Simulation summary

Formula	Space group	Theory	Energy separation ΔE to the next valence band [eV]
Cs₂F₆IrLi	Fm3̄m	r²SCAN	0.00
K(F2)2(HF2)	C2/m	r²SCAN	0.00
B₁₂H₂₀N₂	Fm3̄	r2SCAN+rVV10	0.00
MgSe₄SnTl₂	I4̄2m	r2SCAN+rVV10	0.80
SrGaAlSe4	P4/nbm	r2SCAN+rVV10	0.00
Na2VPN4	I-4	r²SCAN	0.00
Cl₂CsCu₂I	P2₁/m	r2SCAN+rVV10	0.10
Cs₄Cu₆S₅	P31m	r2SCAN+rVV10	0.00
Bi₂K₂Pd	Cmcm	r2SCAN+rVV10	0.00
NaNdS₄Si	P2₁/m	r²SCAN	0.07
AgLiSc₂Se₄	P2/m	r²SCAN	0.01
RbH2PO3S	Cm	r²SCAN	0.00
CdCl₂Cs₂F₂	I4/mmm	r2SCAN+rVV10	0.01
Rb2Na3InBr6	C2/m	r2SCAN+rVV10	1.31
AcLaO₈Pa₂	I4̄m2	r²SCAN	0.20
AgIn(SeO3)2	Pnma	r²SCAN	0.00